DFT results

With r2SCAN, we obtain for rhombohedral Li4ScNp3S8 (R-3m, no. 166) a g(E_F) of 0.010 per eV per atom.
With r2SCAN, we obtain for La2Ni4GeAs3 (P-4m2) an occupied Ge 4s band centre relative to E_F of -8.73 eV, a Ge 4p electron count per atom (filled states) of 2.8, an occupied Ge 4p band centre relative to E_F of -3.52 eV, an As 4s electron count per atom (filled states) of 1.5, an occupied As 4s band centre relative to E_F of -11.69 eV and an As 4p electron count per atom (filled states) of 3.7.
With r²SCAN with HSE06 band edges, we obtain for Si substituting for Sb in monoclinic SbO2F (Cc, no. 9) a number of unpaired electrons per defect of charge +1 of 0.00, a number of unpaired electrons per defect of charge 0 of 1 and a number of unpaired electrons per defect of charge -1 of 0.00.
Calculations on tetragonal Y2In9Sn (P4/mmm, no. 123) with r2SCAN yield a formation energy from the elements of -0.29 eV atom⁻¹.
Calculations on the (11-20) facet of rhombohedral HfZr2MoC4 (R3m, no. 160) (8.1 Å thick film) with r2SCAN yield a DOS within ~0.2 eV of E_F of 0.285 states/eV per atom.
With r²SCAN+rVV10 with HSE06 band edges, we obtain for Cr (110) deposited on corundum-structured In2O3 (01−12) a φ_Bn of -0.745 eV.
With r2SCAN, we obtain for orthorhombic HgCd2O3 (Imm2, no. 44) a crystallographic density D_x of 7.81 g/cm^3.
With LDA, we obtain for hexagonal Fe3In (P63/mmc, no. 194) (parallel magnetic moments) a calculated band gap of 0.00 eV.
With r2SCAN, we obtain for trigonal K3NaP2O6F2 (P-3m1, no. 164) a hole effective mass in the ab plane of 2.0 m_0.
With r²SCAN + SOC, we obtain for holes in potassium dawsonite (KAl(CO3)(OH)2) a thermopower S with 1e+18 carriers/cm³ at 900 K of 806 μV K⁻¹, a thermopower S with 1e+19 carriers/cm³ at 900 K of 607 μV K⁻¹, a thermopower S with 1e+20 carriers/cm³ at 900 K of 409 μV K⁻¹ and a thermopower S with 1e+21 carriers/cm³ at 900 K of 211 μV K⁻¹.
Calculations on tetragonal SrTiNiAs2 (I-4m2, no. 119) with HISS (remark: doubtful) yield a calculated min. direct gap of 0.758 eV.
With r²SCAN+rVV10, we obtain for monoclinic C14H12O10Pb2S2 (P21/c, no. 14) a C 2p electron count per atom (filled states) of 2.8, a centre of gravity of the occupied C 2p states with respect to the top of the valence band of -4.65 eV, an O 2p electron count per atom (filled states) of 4.8, a centre of gravity of the occupied O 2p states with respect to the top of the valence band of -3.27 eV, a S 3p electron count per atom (filled states) of 1.5 and a centre of gravity of the occupied S 3p states with respect to the top of the valence band of -6.88 eV.
Calculations on the (010) facet of orthorhombic CsTaB2O6 (Pmn21, no. 31) (outermost layer O, subsurface Cs and Ta) with r2SCAN yield an average surface stress (f_xx + f_yy)/2 (positive in tension) of 1.3 N/m.
Calculations on rhombohedral Ga2Al3P3As2 (R3m, no. 160) (-1% (0001) biaxial strain) with r2SCAN (remark: without LO-TO splitting) yield a highest-frequency Γ mode without LO–TO splitting of 459 cm⁻¹.
Calculations on trigonal Ag2AuSn (P3m1, no. 156) with LAK (remark: doubtful: it includes the strain energy of another functional's geometry) yield a formation energy from the elements of 0.19 eV atom⁻¹.
Calculations on MgCr2Al10 (Cmcm) with r2SCAN yield a size of the Cr NMR quadrupolar coupling C_Q of 6.94 MHz and a highest nuclear quadrupole resonance frequency of chromium of 3.49 MHz.